First-principles data

According to GGA-PBEsol, the CsLuTe$_{2}$(11$\bar{2}$0) surface in #194 (4.4 Å film) has a calculated E$_{gap}$ of 2.12 eV.

According to r²SCAN and r²SCAN+rVV10, AgBO$_{2}$ in #15 has a high-frequency dielectric constant ε$_{∞}$ of 3.59, a lattice contribution to the permittivity ε$_{latt}$ of 3.34, an optical index n of 1.89, an optical anisotropy Δn of 0.077, a below-bandgap Fresnel reflectance of 0.095 and an electronic dipole polarizability of 5.28 Å³ per formula unit.

At the TM level, ordered LiGa$_{0.5}$Al$_{0.5}$O$_{2}$ in #82 shows a volume of 10.4 Å³ per atom.

At the r²SCAN+rVV10 level, amorphous Si$_{30}$Al$_{12.2}$O$_{16.8}$N$_{41}$ (remark: a learned potential made the glass; this method failed its lab check; its conductivities tend to be low) shows a thermal conductivity at room temperature from Allen-Feldman theory of 1.34 W/m·K and a thermal diffusivity a (T = 300 K) of 0.629 mm²/s.

According to r²SCAN, Fe$_{2}$P$_{2}$O$_{7}$ in #14 has a largest single-site spin moment (m$_{max}$) of 3.514 μ_B.

According to r²SCAN with HSE06 band edges, a $\mathrm{Ca_{i}}$ center in beta-Ca$_{2}$SiO$_{4}$ in #14 (in the growth that favours it most) has a defect formation energy ΔH$_{D}$,q (q = +2, E$_{F}$ = E$_{V}$) of -4.01 eV and a defect formation energy ΔH$_{D}$,q (q = 0, E$_{F}$ = E$_{V}$) of 6.62 eV.

At the r²SCAN+rVV10 level, Fm-3m SrTe(100) on Imm2 SrSi6N8(100) shows a W$_{sep}$ of 1.34 J/m², a shortest nearest-neighbor distance across the interface of 2.55 Å and an interface dipole (ID) of -1.30 eV.

At the GGA-PBEsol level, AgGaSnS$_{4}$ in #82 shows a θ$_{D}$ from elastic constants of 231.8 K.